Computed values

With DFT-r2SCAN, we obtain for ClCuO$_2$Sr$_2$ in R$\bar{3}$m a high-frequency dielectric constant ε$_∞$ of 3.48, an ε$_{ion}$ of 3.87, a refraction index of 1.86, a birefringence of 0.101, a reflectivity below the band gap of 0.091 and an α$_{el}$ of 13.8 Å³ per formula unit.
With r²SCAN+rVV10, we obtain for CaHIO in C2/m a formation energy relative to the convex hull of 0.0 meV atom⁻¹, a cohesive energy per atom of 4.25 eV/atom, a calculated density of 3.71 g/cm³ and a formation energy with SOC of -2.026 eV/atom.
Calculations on electrons in HfZr2N4 in Cmcm with HSE06+SOC yield a S (900 K, doping 1e+18 cm⁻³) of -264 uV/K, a S (900 K, doping 1e+19 cm⁻³) of -384 uV/K, a S (900 K, doping 1e+20 cm⁻³) of -208 uV/K and a S (900 K, doping 1e+21 cm⁻³) of -64 uV/K.
Calculations on the copper tin sulfide Cu$_2$SnS$_2$ in Pm with r²SCAN shifted to the HSE06 gap yield a refractive index at 589 nm for light polarized at 42° to a of 3.71, a refractive index n along [010] at λ = 589 nm of 3.75 and a n at 589 nm along the indicatrix axis 23° from the crystallographic c axis of 3.89.
Calculations on Ba$_3$H$_5$I in Cmcm with r²SCAN+SOC yield a spin splitting ΔE$_{VB}$ of 0.00 meV, a linear spin-splitting coefficient for holes of 0.00 eV Å, a conduction-band spin splitting of 0.00 meV and a linear spin-splitting coefficient of the conduction band of 0.00 eV Å.
With DFT-HSE06, we obtain for a randomly mixed alloy of Zr$_x$Te$_{1-x}$Se$_2$ (x = 0.741) in P$\bar{3}$m1 a conduction band edge near k = (0, 0.19, 0.09) relative to the VBM of 2.03 eV, a conduction band edge near k = (0.07, 0, 0.36) relative to the VBM of 2.03 eV, a conduction band edge near k = (0.18, 0, 0.2) relative to the VBM of 2.05 eV and an E$_c$(A) − E$_{VBM}$ of 2.06 eV.
Calculations on Hf$_{\mathrm{Cu}}$ in lanthanum copper hafnium nitride LaCuHf$_2$N$_4$ in Cmcm (μ$_i$ fixed by the host's decomposition phases) with r²SCAN with HSE06 band edges (remark: further charges may be stable) yield a formation energy in the +2 charge state with the Fermi level at the valence band maximum of 1.73 eV, a formation energy in the +1 charge state with the Fermi level at the valence band maximum of 2.72 eV and a formation energy in the 0 charge state with the Fermi level at the valence band maximum of 3.72 eV.
With DFT-r2SCAN, we obtain for Ti6PdPt in Pm-3 (+1.5% biaxial strain in the (110) plane) (remark: without LO-TO splitting) a top zone-centre optical mode of 297 1/cm.
Calculations on PtAsS in Pca21 with DFT-r2SCAN yield a Fermi-level density of states of 0.44 per eV per atom.
Calculations on BaLa4Mg5 in P4/mmm with DFT-r2SCAN yield a volume magnetization μ$_{0M}$ of 0.004 T and a degree of spin polarisation at the Fermi energy of 14 %.
With DFT-HSE06, we obtain for Rb2CuCrS4 in Fddd a computed E$_{gap}$ of 0.95 eV.
With DFT-r2SCAN, we obtain for the magnesium indium vanadium nitride Mg$_2$InVN$_4$ in Pmn2$_1$ a magnitude of the In quadrupole coupling constant of 64.1 MHz, a highest In NQR frequency of 9.92 MHz, a principal EFG component V$_{zz}$ at the V site of 1.50 ×10²¹ V/m², a η of the EFG at V of 0.32, a magnitude of the V quadrupole coupling constant of 1.89 MHz and a highest V NQR frequency of 0.400 MHz.
Calculations on hexagonal HfB$_2$(10$\bar{1}$1) grown on fcc Cu(111), fit 3 with r²SCAN+rVV10 yield a work per unit area to separate the interface into two free surfaces of 3.49 J/m², a smallest cross-interface atomic separation of 2.11 Å and a contact potential difference Φ(HfB$_2$) − Φ(Cu) of -0.560 eV.
With DFT-HSE06, we obtain for O$_5$PPbSb in P$\bar{1}$ a computed smallest direct band-gap energy E$_g$,dir of 4.52 eV, a computed electronic band gap E$_g$ with SOC included of 3.73 eV and a computed spin-orbit-corrected direct band-gap energy of 4.23 eV.
Calculations on the Zr-Ir-Zn-Sn compound ZrIr$_4$Zn$_2$Sn in P4/mmm with DFT-r2SCAN yield an interband ε$_2$ at 0.5 eV of 42, an interband ε$_2$ at 0.75 eV of 46, an interband ε$_2$ at 1 eV of 41, an interband ε$_2$ at 1.25 eV of 25, an interband ε$_2$ at 1.5 eV of 22 and an interband ε$_2$ at 2 eV of 20.
Calculations on the (100) facet of half-Heusler PdSbSc in F$\bar{4}$3m with DFT-r2SCAN (remark: may be polar) yield a γ$_{surf}$ of 1.32 J/m².